cubic SrF$_{2}$ was studied in LDA, where its volume of the unit cell (Z = 4) equals 181.2 Å³.

Within PET-MAD-S 1.6 (machine-learned potential), HfNbW2Mo2 [Imm2] is found to have a volume of the unit cell (Z = 2) of 210.8 Å³.

anti-ThCr2Si2-type Dy$_{2}$BiO$_{2}$ was studied in PET-OMat-S (machine-learned potential), where its volume of the unit cell (10 atoms) equals 204.9 Å³ and its volume per atom equals 20.49 Å³.

Sc$_{4}$BCl$_{5}$ [C2/m, #12] was studied in r2SCAN, where its volume of the unit cell (20 atoms) equals 411.8 Å³.

Within PBE, Ag$_{5}$CuSn$_{2}$ [Pmm2, #25] is found to have a volume of the unit cell (Z = 1) of 149.5 Å³ and a volume per atom of 18.68 Å³.

Ni5AgCu4Bi2 [Cm] was studied in r2SCAN, where its volume of the unit cell (Z = 2) equals 329.5 Å³.

Nb$_{5}$V$_{3}$Au$_{4}$ [P1, #1] was studied in HISS, where its volume of the unit cell (12 atoms) equals 198.8 Å³.

ordered Rb$_{0.5}$K$_{0.5}$Cl [P4/mmm, #123] was studied in PET-OMat-S (machine-learned potential), where its volume of the unit cell (4 atoms) equals 141.0 Å³.